Crystal	Space group	System	Method	Formation energy for E<sub>F</sub> in the middle of the band gap [eV]
C	Fd-3m	substitutional platinum impurity, growth conditions giving the lowest defect formation energy	r2SCAN with HSE06 band edges	13.16